Q: What does r2SCAN+rVV10 give for orthorhombic LiYbBi in Pnma?
A: The spectral reflectance R(λ) at 450 nm is 43 %, the spectral reflectance R(λ) at 550 nm is 39 %, the spectral reflectance R(λ) at 633 nm is 35 % and the spectral reflectance R(λ) at 650 nm is 34 %.

Task: estimate the r²SCAN result for tetragonal TlAgPbF6 in P42nm.
Answer: n(Pb 6s) per atom summed over filled states 1.9, occupied Pb 6s band center relative to the valence band maximum -5.41 eV, n(Pb 6p) per atom summed over filled states 0.6, occupied Pb 6p band center relative to the valence band maximum -4.36 eV, n(F 2p) per atom summed over filled states 5.6 and occupied F 2p band center relative to the valence band maximum -3.80 eV

Q: What does r2SCAN with HSE06 band edges give for the Cd2SeTe(001)–W interface (remark: this method failed a lab check: a barrier's change between two contacts on one III–V crystal; this method failed a lab check: a barrier's change between two nitrides or other such compounds on Si or Ge)?
A: The p-type SBH is 0.762 eV.

Q: What does r2SCAN+rVV10 give for monoclinic CsHg2Cl5 in P21/m?
A: The volume is 29.0 Å3/atom.

In experiments on Co2FeGa (Fm-3m), the saturation moment per atom is 1.29 μB.
Q: What does BLYP give for Heusler Co2FeGa?
A: The magnetic moment per atom is 1.26 μB per atom.

Task: estimate the r2SCAN+rVV10 result for ZnN4H8Cl2 in C2/m.
Answer: hole effective mass at 5 degrees from the direction perpendicular to the ab plane 1.2 m_e, hole eff. mass (5° from a) 3.8 m_e and b-axis hole effective mass 5.2 m_e

Task: estimate the r²SCAN result for monoclinic Ra2Yb(BO3)2 in C2/m.
Answer: Ra-site V_zz 34.2 ×10²¹ V/m², radium electric field gradient (EFG) asymmetry parameter 0.04, B-site V_zz 2.58 ×10²¹ V/m², boron electric field gradient (EFG) asymmetry parameter 0.02, magnitude of e²qQ/h at the B site 2.53 MHz and highest B NQR frequency 1.27 MHz

Q: What does r2SCAN+rVV10 give for Cs3PtO2 in Pnnm?
A: The bulk elastic modulus is 26 GPa.

Task: estimate the r²SCAN result for electrons trapped by the film itself in amorphous Sc2O3 (mean over sites) (remark: the same calculation in HSE06 failed its lab check; a learned potential made the glass).
Answer: (0/-) charge transition level above the VBM 4.07 eV, (-/2-) charge transition level above the VBM 4.38 eV and (0/2-) charge transition level above the VBM 4.22 eV

Task: estimate the r²SCAN result for monazite-type CaSeO4 in P21/c (at 300 K).
Answer: a-axis lattice thermal conductivity 1.7 W m-1 K-1, κ_L,b 1.6 W m-1 K-1 and LTC along the c-axis 1.7 W m-1 K-1

Task: estimate the r²SCAN result for monoclinic KBe4(BO3)3 in P2/c.
Answer: shear modulus of elasticity 67.3 GPa, modulus of elasticity 169 GPa, Poisson's ratio 0.26, mass density 2.69 g/cm^3, bulk modulus B 107 GPa and universal elastic anisotropy (A_U) 1.3

Q: What does r²SCAN give for monoclinic Ba2Pd(PO4)2 in C2/m (at 300 kelvin)?
A: The lattice thermal conductivity is 3.7 W m-1 K-1, the k_L (no isotope scattering) is 3.8 W m-1 K-1, the lattice thermal conductivity κ_L for 100 nm grains is 2.6 W m-1 K-1, the thermal diffusivity of the lattice is 2.1 mm²/s, the volumetric specific heat at constant volume is 1.78 MJ/(m³ K) and the heat-capacity-weighted anharmonic linewidth (% of frequency) is 2.1.

Task: estimate the r2SCAN+rVV10 result for a-Ti0.65Pb0.19Nb0.16O1.89 (remark: a learned potential made the glass; this method failed its lab check; its conductivities tend to be low).
Answer: κ at 300 K in the Allen-Feldman model 0.873 W m-1 K-1 and D_th at 300 K 0.361 mm²/s

Q: What does r²SCAN give for tetragonal SrLa4Au5 in P4/mmm?
A: The interband part of Im ε(ω) at a photon energy of 0.5 eV is 58, the interband part of Im ε(ω) at a photon energy of 0.75 eV is 39, the interband part of Im ε(ω) at a photon energy of 1 eV is 24, the interband part of Im ε(ω) at a photon energy of 1.25 eV is 16, the interband part of Im ε(ω) at a photon energy of 1.5 eV is 13 and the interband part of Im ε(ω) at a photon energy of 2 eV is 15.

Task: estimate the r²SCAN result for rhombohedral Mn3Ni4Zn in R-3m.
Answer: volume 12.2 Å3/atom

Q: What does r²SCAN give for hexagonal Ti4AlC2Bi in P-6m2?
A: The interband part of Im ε(ω) at a photon energy of 3 eV is 14 and the interband part of Im ε(ω) at a photon energy of 5 eV is 11.

Task: estimate the r²SCAN result for monoclinic NbVIr2Ge2 in Pm.
Answer: VB1–VB2 splitting 0.01 eV

Task: estimate the TPSS result for CaSnBi2O8 in Imm2 (remark: doubtful: it includes the strain energy of another functional's geometry).
Answer: E − E(Cmmm ordering) 40.18 meV per atom

Q: What does MACE-MPA-0 (machine-learned potential) give for trigonal Ga4NP2Sb in P3m1 (+1% uniaxial deformation along [1-100])?
A: The lowest Γ-point phonon frequency excluding acoustic modes (imaginary reported as negative) is 41.41 cm-1.

Task: estimate the r2SCAN+rVV10 shifted to the HSE06 gap result for monoclinic Rb2CdSbH in P21/m.
Answer: calculated onset energy in excess of the band gap E_g 0.12 eV, energy at which direct absorption first reaches 10 per micrometre 2.33 eV, direct optical absorption coefficient α at λ = 589 nm 0.00 per μm and η_max of an ideal 0.5 μm thick solar cell (direct transitions only) 17.3 %

Task: estimate the r²SCAN result for monoclinic KLa5V2O13 in C2/m.
Answer: C46 3.5 GPa

Task: estimate the HSE06 result for orthorhombic RbNaAuBi in Ama2.
Answer: elastic Debye temperature θ_D 81.39 K

Task: estimate the r²SCAN result for Au4In in Imma.
Answer: total DOS at the Fermi energy calculated with SOC 0.27 per eV per atom

Task: estimate the r2SCAN+rVV10 shifted to the HSE06 gap result for rhombohedral cadmium(II) sulfide (CdS) in R3m.
Answer: calculated onset energy in excess of the band gap E_g 0.03 eV, energy at which direct absorption first reaches 10 per micrometre 3.48 eV, direct optical absorption coefficient α at λ = 589 nm 0.00 per μm and η_max of an ideal 0.5 μm thick solar cell (direct transitions only) 17.7 %